formula & space group & case & theory & remark & directionally averaged hole effective mass (harmonic mean) [m_0] \\
\hline
AgAl3As2Te2 & P-4m2 & - & SCAN+rVV10 & doubtful & 0.610 \\
SiSSe & P2$_{1}$/c & uniaxial [001] strain of +1% & GLLB-SC & doubtful & 2.144 \\